{"compound": "BaSrMnWO6", "space_group": "F-43m", "method": "PBEsol+U", "remark": "doubtful: it includes the strain energy of another functional's geometry", "energy of mixing ΔE_mix (reference states: Ba2MnWO6 and Sr2MnWO6, both in space group Fm-3m) [meV atom⁻¹]": 4.747}